Calculated properties

We ran r²SCANh on BaPb2TeO6 [C2/m] and found that its theoretical least direct gap is 3.97 eV.
When Pt3K4O8 [R-3m] is calculated with DFT-r2SCAN, the theoretical least direct gap is 0.41 eV.